compound  functional  remark  electron barrier [eV]
amorphous Al0.9Zr0.1O1.33N0.15 on GaN  r2SCAN with hybrid band edges  a learned potential made the glass; this method failed a lab check: barrier for electrons  2.28
Fe (110)/C (001) (diamond structure)  r2SCAN+rVV10 with HSE06 band edges  -  4.08